Task: estimate the HSE06 with spin-orbit coupling result for hexagonal mercury monoxide.
Answer: share of the conduction edge's spins on one axis in HSE06 74 %, spin splitting at the conduction edge in HSE06 12 meV, band gap with spin-orbit coupling in HSE06 2.53 eV, spin splitting at the valence edge in HSE06 64 meV, linear coefficient of the conduction edge's spin splitting in HSE06 0.23 eV Å and overall share of the conduction edge's spins on one axis in HSE06 74 %
When HgO (montroydite, Pnma) is measured, the band gap is 1.9 eV.